Simulation summary

Task: estimate the DFT (r2SCAN) result for ZnBaGe (No. 194).
Answer: energy of formation -0.59 eV/atom

Q: What does r2SCAN+U give for Sr3CoRuO6 (C2/c)?
A: The elastic constant (C11) is 200 GPa, the elastic constant (C12) is 81.0 GPa, the elastic constant (C13) is 75.1 GPa, the elastic constant (C22) is 201 GPa, the elastic constant (C23) is 76.8 GPa and the elastic constant (C33) is 162 GPa.